Simulation summary

GGA-PBEsol run on CaZn2Ga2 (space group Fmmm) finished: unit cell volume (Z = 4) = 368.4 Å³, volume per atom = 18.42 Å³
GGA-PBE run on Fe10Si6C (space group P-31m) finished: cell volume V (Z = 1) = 183.9 Å³, volume per atom = 10.82 Å³
r²SCAN run on Th2ScH6 (space group Immm) finished: volume of the conventional unit cell (18 atoms) = 219.8 Å³
DFT-LDA run on lithium tellurite (Li2TeO3) (space group Cc) finished: unit cell volume = 281.5 Å³, number of formula units Z = 4
r²SCAN+rVV10 run on Sc3SbS6 (space group P-3) finished: cell volume = 452.0 Å³, number of formula units Z = 2, volume per atom = 22.60 Å³
r²SCAN+rVV10 run on TaV2Fe3 (space group P4/mmm) finished: conventional cell volume (Z = 1) = 73.14 Å³
GGA-PBEsol run on AgCuAl (space group P3m1) finished: conventional cell volume (3 atoms) = 43.62 Å³
GGA-PBEsol run on CaBr2 (space group Fm-3m) finished: volume of the conventional unit cell = 350.3 Å³, number of formula units Z = 4
r²SCAN+rVV10 run on Rb2MgCl4 (space group I4/mmm) finished: unit cell volume = 394.2 Å³, number of atoms in the cell = 14
RPBE+D3 run on MgSnP (space group P4/nmm) finished: volume of the conventional unit cell = 135.3 Å³, number of atoms in the cell = 6
r²SCAN run on TaTiAlMo5 (space group I4mm) finished: unit cell volume (Z = 2) = 253.5 Å³
PET-OMat-S (machine-learned potential) run on monoclinic gallium(III) selenide finished: volume of the unit cell (Z = 4) = 524.5 Å³
r²SCAN run on Li2MgCdAs2 (space group P-4m2) finished: volume of the unit cell = 120.3 Å³, number of formula units Z = 1, volume per atom = 20.05 Å³
r²SCAN-L run on FeMn (space group Pm-3m) finished: volume of the conventional unit cell (2 atoms) = 22.33 Å³, volume per atom = 11.16 Å³
GGA-PBEsol run on Zr4As3PTe2Se2 (space group P1) finished: unit cell volume = 248.9 Å³, number of atoms in the cell = 12
r²SCAN run on BaIn2Te4 (space group P4/nbm) finished: volume of the unit cell = 542.0 Å³, number of formula units Z = 2
MACE-MPA-0 (machine-learned potential) run on L12 TaCo3 (space group Pm-3m) finished: cell volume = 48.78 Å³, number of formula units Z = 1
r²SCAN+D4 run on iridium disulfide (IrS2) (space group Pnma) finished: unit cell volume (24 atoms) = 399.4 Å³
HSE06+D3 run on SrSnSeS2 (space group Pnma) finished: unit cell volume = 453.4 Å³, number of atoms in the cell = 20
PET-OMat-S+D3(BJ) (machine-learned potential) run on Ag2CdSnS3Se (space group Cm) finished: volume of the unit cell = 398.9 Å³, number of formula units Z = 2, volume per atom = 24.93 Å³
r²SCAN run on LiIrGa2 (space group P4/mmm) finished: conventional cell volume (4 atoms) = 55.56 Å³, volume per atom = 13.89 Å³
r²SCAN run on WTlF6 (space group R-3) finished: volume of the unit cell (hexagonal axes, Z = 3) = 619.2 Å³
r²SCAN run on BaTeO3 (space group R3m) finished: unit cell volume (hexagonal axes, 15 atoms) = 264.0 Å³
r²SCAN run on L21 Ru2FeSn finished: unit-cell volume = 237.2 Å³, number of formula units Z = 4
GGA-PBEsol run on Ni3Pt5Si4 (space group I-42m) finished: unit cell volume = 339.5 Å³, number of atoms in the cell = 24
SG4 run on NaLi2IrH6 (space group P-3m1) finished: unit cell volume = 113.9 Å³, number of atoms in the cell = 10
GGA-PBEsol run on CdSe (space group P63/mmc) finished: unit cell volume (Z = 2) = 90.84 Å³
r²SCAN run on GaBi2 (space group I4/mmm) finished: conventional cell volume (6 atoms) = 171.0 Å³
r²SCAN run on KBiO2 (space group C2/c) finished: volume of the conventional unit cell (16 atoms) = 305.6 Å³
GGA-PBEsol run on Sc2GeTe (space group P63/mmc) finished: cell volume V = 180.1 Å³, number of formula units Z = 2
HSE run on Fr2Tl2IBr3 (space group Pm) finished: conventional cell volume = 376.7 Å³, number of formula units Z = 1
r²SCAN run on Ba2Sr2MnFeTa2O12 (space group P-4m2) finished: volume of the conventional unit cell (Z = 2) = 520.4 Å³